compound, space group, functional, spectral reflectance R(λ) at 450 nm [%], spectral reflectance R(λ) at 550 nm [%], spectral reflectance R(λ) at 633 nm [%], spectral reflectance R(λ) at 650 nm [%]
HfP₄ScZr₂, "P2/m, #10", r2SCAN, 37, 35, 35, 36
InPtZr, "P6̄2c, #190", r2SCAN, 50, 57, 56, 56
AgAs₂BaCu, "I4̄m2, #119", r2SCAN, 41, 45, 48, 49
AsCuNU, "P4/nmm, #129", r2SCAN, 42, 50, 56, 55
Au₄In, "C2/m, #12", r2SCAN, 60, 73, 77, 78
LaPd2SnSb, P4/nmm, r2SCAN, 38, 53, 52, 52
SrPtAuAl5, Imm2, r2SCAN, 60, 55, 52, 51
Fe₂P₂Zr, "P3̄m1, #164", r2SCAN, 44, 44, 47, 48
Ge₃La₂Mg₆, "P6̄2m, #189", r2SCAN, 54, 58, 62, 61
MgRh2P, Pnma, r2SCAN, 39, 46, 50, 51
B₄Rh₄Tm, "P4₂/nmc, #137", r2SCAN, 53, 51, 54, 56
Sn3PSe2, I4/mmm, r²SCAN+rVV10, 65, 68, 63, 62